Calculated properties

We ran PET-OMat-S (machine-learned potential) on rhombohedral YTlSe₂ [R3̄m] and found that its shear modulus (Hill average) is 23.07 GPa, its Young's modulus (Hill average) is 57.94 GPa, its elastic constant C11 is 71.24 GPa, its elastic constant C12 is 20.67 GPa, its elastic constant C13 is 25.59 GPa and its elastic constant C33 is 70.18 GPa.